Simulation summary

r²SCAN gives Co7Au2 [P-31m] a cell volume (9 atoms) of 114.0 Å³.
GGA-PBEsol predicts that stannic oxide [P3121, #152] has a unit-cell volume (Z = 3) of 151.1 Å³.
MACE-MPA-0 (machine-learned potential) gives the tantalum selenide Ta2Se5 [I4/mmm, #139] a cell volume V (Z = 2) of 563.4 Å³ and a volume per atom of 40.24 Å³.
GGA-PBEsol gives HfRuSn intermetallic [F-43m, #216] a unit cell volume (Z = 4) of 247.4 Å³ and a volume per atom of 20.61 Å³.
r²SCAN predicts that Y2BiO4I [P4/mmm, #123] has a volume of the unit cell (Z = 1) of 151.4 Å³ and a volume per atom of 18.92 Å³.
EAM (force field) gives PtPdNi2 intermetallic [I4/mmm, #139] a unit-cell volume of 102.1 Å³ and a number of formula units Z of 2.
r²SCAN gives Ba4MgAu5 intermetallic [P21/m, #11] a unit-cell volume (20 atoms) of 625.8 Å³ and a volume per atom of 31.29 Å³.
PBE+D3 predicts that CrB-type niobium monoboride has a unit cell volume (Z = 4) of 89.20 Å³ and a volume per atom of 11.15 Å³.